{"formula": "antiperovskite Sc3InN", "sg": "Pm-3m", "xc": "r2SCAN", "mean on site force constant (Sc) [N/m]": 145, "mean on site force constant (In) [N/m]": 106, "mean on site force constant (N) [N/m]": 169}
{"formula": "monoclinic BaPd4Ge", "sg": "C2/m, #12", "xc": "r2SCAN", "resistivity times mean free path along worst axis [×10⁻¹⁶ Ω m²]": 28.5}
{"formula": "cubic Zn2Ti3O8", "sg": "P4332, #212", "case": "self-trapped hole (STH)", "xc": "r2SCAN", "trapping energy [eV]": 0.45, "level above valence band [eV]": 1.60, "distortion energy [eV]": 1.15, "hopping barrier [eV]": 0.25}
{"formula": "orthorhombic Y2GaSbO7", "sg": "Imma, #74", "xc": "r2SCAN", "quadrupole coupling size (Sb) [MHz]": 180, "highest NQR line (Sb) [MHz]": 53.1}